DFT results

Crystal	Space group	Case	Method	Remark	Result
trigonal ordered Cd0.5Zn0.5Te	P3m1, trigonal	valence-band holes	r²SCAN with spin–orbit coupling	-	Seebeck coefficient (1e+18 cm⁻³ doping, 900 K) 588 uV/K; Seebeck coefficient (1e+19 cm⁻³ doping, 900 K) 399 uV/K; Seebeck coefficient (1e+20 cm⁻³ doping, 900 K) 222 uV/K; Seebeck coefficient (1e+21 cm⁻³ doping, 900 K) 83 uV/K
hexagonal Sr-Ga-Sn compound SrGaSn	P6_3/mmc, hexagonal	free carriers (electrons)	HSE06 with spin–orbit coupling	-	Seebeck coefficient (1e+18 cm⁻³ doping, 900 K) -27 uV/K; Seebeck coefficient (1e+19 cm⁻³ doping, 900 K) -27 uV/K; Seebeck coefficient (1e+20 cm⁻³ doping, 900 K) -28 uV/K; Seebeck coefficient (1e+21 cm⁻³ doping, 900 K) -39 uV/K
tetragonal copper indium aluminum telluride Cu2InAlTe4	I-42m, tetragonal	valence-band holes	HSE06 with spin–orbit coupling	-	Seebeck coefficient (1e+18 cm⁻³ doping, 900 K) 579 uV/K; Seebeck coefficient (1e+19 cm⁻³ doping, 900 K) 410 uV/K; Seebeck coefficient (1e+20 cm⁻³ doping, 900 K) 223 uV/K; Seebeck coefficient (1e+21 cm⁻³ doping, 900 K) 90 uV/K
tetragonal LiUO2(AsO4)·4H2O	P4/n, tetragonal	valence-band holes	r²SCAN with spin–orbit coupling	The holes are so heavy that they may hop rather than move in bands, which the calculation assumes	Seebeck coefficient (1e+18 cm⁻³ doping, 900 K) 780 uV/K; Seebeck coefficient (1e+19 cm⁻³ doping, 900 K) 582 uV/K; Seebeck coefficient (1e+20 cm⁻³ doping, 900 K) 383 uV/K; Seebeck coefficient (1e+21 cm⁻³ doping, 900 K) 179 uV/K
rhombohedral magnesium zinc molybdenum oxide Mg2ZnMoO6	R3, rhombohedral	valence-band holes	HSE06 with spin–orbit coupling	-	Seebeck coefficient (1e+18 cm⁻³ doping, 900 K) 800 uV/K; Seebeck coefficient (1e+19 cm⁻³ doping, 900 K) 602 uV/K; Seebeck coefficient (1e+20 cm⁻³ doping, 900 K) 404 uV/K; Seebeck coefficient (1e+21 cm⁻³ doping, 900 K) 207 uV/K
Ca4Ti3O10	Pbca	holes	r²SCAN with spin–orbit coupling	The holes are so heavy that they may hop rather than move in bands, which the calculation assumes	Seebeck coefficient (1e+18 cm⁻³ doping, 900 K) 869 uV/K; Seebeck coefficient (1e+19 cm⁻³ doping, 900 K) 671 uV/K; Seebeck coefficient (1e+20 cm⁻³ doping, 900 K) 472 uV/K; Seebeck coefficient (1e+21 cm⁻³ doping, 900 K) 274 uV/K
monoclinic TeSe2O6	P2_1/c, monoclinic	valence-band holes	HSE06 with spin–orbit coupling	-	Seebeck coefficient (1e+18 cm⁻³ doping, 900 K) 662 uV/K; Seebeck coefficient (1e+19 cm⁻³ doping, 900 K) 464 uV/K; Seebeck coefficient (1e+20 cm⁻³ doping, 900 K) 269 uV/K; Seebeck coefficient (1e+21 cm⁻³ doping, 900 K) 92 uV/K
orthorhombic Ba5P2O2	Ima2, orthorhombic	free carriers (electrons)	r²SCAN with spin–orbit coupling	-	Seebeck coefficient (1e+18 cm⁻³ doping, 900 K) -588 uV/K; Seebeck coefficient (1e+19 cm⁻³ doping, 900 K) -393 uV/K; Seebeck coefficient (1e+20 cm⁻³ doping, 900 K) -218 uV/K; Seebeck coefficient (1e+21 cm⁻³ doping, 900 K) -100 uV/K
BiAuSeS	R3m	electrons	HSE06 with spin–orbit coupling	-	Seebeck coefficient (1e+18 cm⁻³ doping, 900 K) -217 uV/K; Seebeck coefficient (1e+19 cm⁻³ doping, 900 K) -303 uV/K; Seebeck coefficient (1e+20 cm⁻³ doping, 900 K) -145 uV/K
scheelite-type SrZnF4	-	free carriers (electrons)	r²SCAN with spin–orbit coupling	-	Seebeck coefficient (1e+18 cm⁻³ doping, 900 K) -562 uV/K; Seebeck coefficient (1e+19 cm⁻³ doping, 900 K) -365 uV/K; Seebeck coefficient (1e+20 cm⁻³ doping, 900 K) -179 uV/K
AgCoS2	R-3m	holes	HSE06 with spin–orbit coupling	-	Seebeck coefficient (1e+18 cm⁻³ doping, 900 K) 655 uV/K; Seebeck coefficient (1e+19 cm⁻³ doping, 900 K) 479 uV/K; Seebeck coefficient (1e+20 cm⁻³ doping, 900 K) 288 uV/K; Seebeck coefficient (1e+21 cm⁻³ doping, 900 K) 122 uV/K
tetragonal ThSiS	I4/mmm, tetragonal	valence-band holes	HSE06 with spin–orbit coupling	-	Seebeck coefficient (1e+18 cm⁻³ doping, 900 K) 55 uV/K; Seebeck coefficient (1e+19 cm⁻³ doping, 900 K) 56 uV/K; Seebeck coefficient (1e+20 cm⁻³ doping, 900 K) 59 uV/K
BaAl2As2	P21/c	electrons	r²SCAN with spin–orbit coupling	-	Seebeck coefficient (1e+18 cm⁻³ doping, 900 K) -679 uV/K; Seebeck coefficient (1e+19 cm⁻³ doping, 900 K) -490 uV/K; Seebeck coefficient (1e+20 cm⁻³ doping, 900 K) -295 uV/K; Seebeck coefficient (1e+21 cm⁻³ doping, 900 K) -123 uV/K
Rb2Au3Tl	Pmma	electrons	HSE06 with spin–orbit coupling	-	Seebeck coefficient (1e+18 cm⁻³ doping, 900 K) -14 uV/K; Seebeck coefficient (1e+19 cm⁻³ doping, 900 K) -15 uV/K; Seebeck coefficient (1e+20 cm⁻³ doping, 900 K) -19 uV/K; Seebeck coefficient (1e+21 cm⁻³ doping, 900 K) -44 uV/K
Na5H7Se4O18	P-1	holes	HSE06 with spin–orbit coupling	The holes are so heavy that they may hop rather than move in bands, which the calculation assumes	Seebeck coefficient (1e+18 cm⁻³ doping, 900 K) 816 uV/K; Seebeck coefficient (1e+19 cm⁻³ doping, 900 K) 618 uV/K; Seebeck coefficient (1e+20 cm⁻³ doping, 900 K) 419 uV/K; Seebeck coefficient (1e+21 cm⁻³ doping, 900 K) 216 uV/K
tetragonal magnesium mercury cadmium telluride MgHg2Cd2Te5	I-4m2, tetragonal	valence-band holes	r²SCAN with spin–orbit coupling	The undoped crystal's own electrons and holes change the coefficient by 10 μV/K or more up to 10¹⁸ per cm³ at 600 K and up to 10¹⁹ at 900 K, and the second set's often at heavier doping and lower temperature too. Those values, of which some even have their sign reversed, hang on the gap, and on giving electrons and holes the same relaxation time. r2SCAN usually makes a gap too narrow. HSE06 gives these bands a gap of 0.77 eV	Seebeck coefficient (1e+18 cm⁻³ doping, 900 K) -103 uV/K; Seebeck coefficient (1e+19 cm⁻³ doping, 900 K) 363 uV/K; Seebeck coefficient (1e+20 cm⁻³ doping, 900 K) 230 uV/K; Seebeck coefficient (1e+21 cm⁻³ doping, 900 K) 81 uV/K
monoclinic potassium yttrium tungsten oxide KYW2O8	C2/c, monoclinic	valence-band holes	r²SCAN with spin–orbit coupling	The holes are so heavy that they may hop rather than move in bands, which the calculation assumes	Seebeck coefficient (1e+18 cm⁻³ doping, 900 K) 844 uV/K; Seebeck coefficient (1e+19 cm⁻³ doping, 900 K) 645 uV/K; Seebeck coefficient (1e+20 cm⁻³ doping, 900 K) 447 uV/K; Seebeck coefficient (1e+21 cm⁻³ doping, 900 K) 250 uV/K
tetragonal strontium zirconium oxide Sr4Zr3O10	I4/mmm, tetragonal	valence-band holes	HSE06 with spin–orbit coupling	-	Seebeck coefficient (1e+18 cm⁻³ doping, 900 K) 814 uV/K; Seebeck coefficient (1e+19 cm⁻³ doping, 900 K) 616 uV/K; Seebeck coefficient (1e+20 cm⁻³ doping, 900 K) 419 uV/K; Seebeck coefficient (1e+21 cm⁻³ doping, 900 K) 228 uV/K
trigonal BaY6Si3B6O24F2	P3m1, trigonal	valence-band holes	r²SCAN with spin–orbit coupling	The holes are so heavy that they may hop rather than move in bands, which the calculation assumes	Seebeck coefficient (1e+18 cm⁻³ doping, 900 K) 875 uV/K; Seebeck coefficient (1e+19 cm⁻³ doping, 900 K) 676 uV/K; Seebeck coefficient (1e+20 cm⁻³ doping, 900 K) 478 uV/K; Seebeck coefficient (1e+21 cm⁻³ doping, 900 K) 278 uV/K
rhombohedral lithium tantalum oxide Li7TaO6	R3, rhombohedral	free carriers (electrons)	r²SCAN with spin–orbit coupling	The electrons are so heavy that they may hop rather than move in bands, which the calculation assumes	Seebeck coefficient (1e+18 cm⁻³ doping, 900 K) -855 uV/K; Seebeck coefficient (1e+19 cm⁻³ doping, 900 K) -656 uV/K; Seebeck coefficient (1e+20 cm⁻³ doping, 900 K) -458 uV/K; Seebeck coefficient (1e+21 cm⁻³ doping, 900 K) -257 uV/K
RbNaS	P4/nmm	holes	HSE06 with spin–orbit coupling	-	Seebeck coefficient (1e+18 cm⁻³ doping, 900 K) 829 uV/K; Seebeck coefficient (1e+19 cm⁻³ doping, 900 K) 630 uV/K; Seebeck coefficient (1e+20 cm⁻³ doping, 900 K) 434 uV/K; Seebeck coefficient (1e+21 cm⁻³ doping, 900 K) 248 uV/K
rhombohedral BaZr(BO3)2	R-3c, rhombohedral	free carriers (electrons)	r²SCAN with spin–orbit coupling	-	Seebeck coefficient (1e+18 cm⁻³ doping, 900 K) -714 uV/K; Seebeck coefficient (1e+19 cm⁻³ doping, 900 K) -516 uV/K; Seebeck coefficient (1e+20 cm⁻³ doping, 900 K) -321 uV/K; Seebeck coefficient (1e+21 cm⁻³ doping, 900 K) -146 uV/K
orthorhombic Sr(OH)2	Pnma, orthorhombic	free carriers (electrons)	HSE06 with spin–orbit coupling	-	Seebeck coefficient (1e+18 cm⁻³ doping, 900 K) -538 uV/K; Seebeck coefficient (1e+19 cm⁻³ doping, 900 K) -342 uV/K; Seebeck coefficient (1e+20 cm⁻³ doping, 900 K) -159 uV/K
HoOF	R-3m	holes	r²SCAN with spin–orbit coupling	-	Seebeck coefficient (1e+18 cm⁻³ doping, 900 K) 816 uV/K; Seebeck coefficient (1e+19 cm⁻³ doping, 900 K) 618 uV/K; Seebeck coefficient (1e+20 cm⁻³ doping, 900 K) 419 uV/K; Seebeck coefficient (1e+21 cm⁻³ doping, 900 K) 221 uV/K
monoclinic iridium phosphide IrP2	P2_1/c, monoclinic	valence-band holes	r²SCAN with spin–orbit coupling	The undoped crystal's own electrons and holes change the coefficient by 10 μV/K or more up to 10¹⁹ per cm³ at 900 K, and the second set's often at heavier doping and lower temperature too. Those values hang on the gap, and on giving electrons and holes the same relaxation time. r2SCAN usually makes a gap too narrow. HSE06 gives these bands a gap of 1.17 eV	Seebeck coefficient (1e+18 cm⁻³ doping, 900 K) 360 uV/K; Seebeck coefficient (1e+19 cm⁻³ doping, 900 K) 488 uV/K; Seebeck coefficient (1e+20 cm⁻³ doping, 900 K) 310 uV/K; Seebeck coefficient (1e+21 cm⁻³ doping, 900 K) 139 uV/K
monoclinic calcium hafnium zirconium nitride Ca2HfZrN4	P2/m, monoclinic	free carriers (electrons)	HSE06 with spin–orbit coupling	-	Seebeck coefficient (1e+18 cm⁻³ doping, 900 K) -616 uV/K; Seebeck coefficient (1e+19 cm⁻³ doping, 900 K) -419 uV/K; Seebeck coefficient (1e+20 cm⁻³ doping, 900 K) -227 uV/K; Seebeck coefficient (1e+21 cm⁻³ doping, 900 K) -79 uV/K
tetragonal calcium ruthenium arsenide CaRu2As2	I4/mmm, tetragonal	valence-band holes	HSE06 with spin–orbit coupling	-	Seebeck coefficient (1e+18 cm⁻³ doping, 900 K) -2 uV/K; Seebeck coefficient (1e+19 cm⁻³ doping, 900 K) -2 uV/K; Seebeck coefficient (1e+20 cm⁻³ doping, 900 K) -2 uV/K; Seebeck coefficient (1e+21 cm⁻³ doping, 900 K) -2 uV/K
orthorhombic AgGaTeSe	I2_12_12_1, orthorhombic	valence-band holes	r²SCAN with spin–orbit coupling	The undoped crystal's own electrons and holes change the coefficient by 10 μV/K or more up to 10¹⁸ per cm³ at 900 K, and the second set's often at heavier doping and lower temperature too. Those values hang on the gap, and on giving electrons and holes the same relaxation time. r2SCAN usually makes a gap too narrow. HSE06 gives these bands a gap of 1.18 eV	Seebeck coefficient (1e+18 cm⁻³ doping, 900 K) 318 uV/K; Seebeck coefficient (1e+19 cm⁻³ doping, 900 K) 454 uV/K; Seebeck coefficient (1e+20 cm⁻³ doping, 900 K) 272 uV/K; Seebeck coefficient (1e+21 cm⁻³ doping, 900 K) 121 uV/K
monoclinic Cu2GaAlSe2S2	C2, monoclinic	free carriers (electrons)	r²SCAN with spin–orbit coupling	-	Seebeck coefficient (1e+18 cm⁻³ doping, 900 K) -434 uV/K; Seebeck coefficient (1e+19 cm⁻³ doping, 900 K) -245 uV/K; Seebeck coefficient (1e+20 cm⁻³ doping, 900 K) -115 uV/K
tetragonal ordered Cs0.5Li0.5Br	P4/nmm, tetragonal	free carriers (electrons)	r²SCAN with spin–orbit coupling	-	Seebeck coefficient (1e+18 cm⁻³ doping, 900 K) -513 uV/K; Seebeck coefficient (1e+19 cm⁻³ doping, 900 K) -317 uV/K; Seebeck coefficient (1e+20 cm⁻³ doping, 900 K) -145 uV/K
orthorhombic barium gallium telluride BaGa2Te4	Cccm, orthorhombic	free carriers (electrons)	r²SCAN with spin–orbit coupling	The undoped crystal's own electrons and holes change the coefficient by 10 μV/K or more up to 10¹⁸ per cm³ at 900 K, and the second set's often at heavier doping and lower temperature too. Those values hang on the gap, and on giving electrons and holes the same relaxation time. r2SCAN usually makes a gap too narrow. HSE06 gives these bands a gap of 0.95 eV	Seebeck coefficient (1e+18 cm⁻³ doping, 900 K) -282 uV/K; Seebeck coefficient (1e+19 cm⁻³ doping, 900 K) -265 uV/K; Seebeck coefficient (1e+20 cm⁻³ doping, 900 K) -109 uV/K
cubic HoHO	F-43m, cubic	free carriers (electrons)	hybrid DFT (HSE06)	-	Seebeck coefficient (1e+18 cm⁻³ doping, 900 K) -752 uV/K; Seebeck coefficient (1e+19 cm⁻³ doping, 900 K) -554 uV/K; Seebeck coefficient (1e+20 cm⁻³ doping, 900 K) -358 uV/K; Seebeck coefficient (1e+21 cm⁻³ doping, 900 K) -181 uV/K